First-principles data

| Compound | Space group | Theory | Ir spin moment [μ_B] |
|---|---|---|---|
| B2 YIr | Pm-3m | r²SCAN | 0.22 |